We ran r²SCAN on KBaHg4 in Imm2 and found that its ε″ (interband, 3 eV) is 9.7 and its ε″ (interband, 5 eV) is 2.7.

When HfTa2Cr8Al in P3m1 is calculated with r²SCAN, the ε″ (interband, 3 eV) is 23 and the ε″ (interband, 5 eV) is 10.

We ran r²SCAN on Fe9ZnSi2 in I4/mmm and found that its ε″ (interband, 3 eV) is 14 and its ε″ (interband, 5 eV) is 6.3.

When SrIrInGa in R3m is calculated with r²SCAN, the ε″ (interband, 0.5 eV) is 18, the ε″ (interband, 0.75 eV) is 43, the ε″ (interband, 1 eV) is 42, the ε″ (interband, 1.25 eV) is 35, the ε″ (interband, 1.5 eV) is 22 and the ε″ (interband, 2 eV) is 13.